We ran r²SCAN+rVV10 with HSE06 band edges on the In_{Ga} defect in luzonite-type In0.25Ga0.75As (in the growth limit that most favours this defect) and found that its formation energy with Fermi level in mid gap is 0.03 eV.